Calculated properties

r²SCAN+U shifted to the HSE06 gap predicts that Sr3LaCo4O12 in Pm has a calculated energy difference ΔE (absorption onset minus band gap) of 0.13 eV, an energy at which direct absorption first reaches 10 per micrometre of 3.30 eV, an α at 589 nm (direct transitions only) of 0.00 per μm and a limiting efficiency of a 0.5-micrometre-thick solar cell based on the direct absorption spectrum of 14.8 %. r2SCAN gives La2Ni4Sn3Ge in P-4m2 a volume per atom of 20 Å³ per atom. r2SCAN gives MnVO3-II a closest V–O contact distance of 1.90 Å and a closest Mn–O contact distance of 2.06 Å. r2SCAN gives delta-ZnAu2(CN)4 in C2/c an elastic stiffness C11 of 17.5 GPa, an elastic stiffness C12 of 9.9 GPa, an elastic stiffness C13 of 31.6 GPa, an elastic stiffness C22 of 21.4 GPa, an elastic stiffness C23 of 44.0 GPa and an elastic stiffness C33 of 122 GPa. r²SCAN+rVV10 with HSE06 band edges gives tin substituting for indium in luzonite-type In3GaAs4 in P-43m (growth conditions most conducive to defect formation) a defect formation energy with EF halfway between the VBM and CBM of -0.22 eV. LC-ωPBE gives Cd2Hg2ZnSe5 in Cm (ε_biax = -0.75% in the (001) plane) a calculated Eg^dir of 5.355 eV, an energy difference ΔE with respect to the unstrained lattice of 0.714 meV atom⁻¹ and a mean in-plane stress σ∥ (positive = tensile) of -0.572 GPa. r²SCAN+rVV10 and HSE06 predicts that MgMnSe2 in P-4m2 has a clamped-ion dielectric permittivity ε(∞) of 4.79, an ionic contribution to the dielectric constant of 2.37, an optical refractive index of 2.19, a birefringence magnitude of 0.023, a sub-bandgap reflectance of 0.139 and an electronic polarisability of 13.5 Å³ per formula unit. r2SCAN gives PbSi3CGe3 in P3m1 a calculated density of 5.255 g/cm3, a mean nearest-neighbor separation of 2.256 Å, a cell parameter a of 3.858 Å, a c-axis length of 12.78 Å and an avg. NN distance at the Pb site (3 neighbors) of 2.368 Å.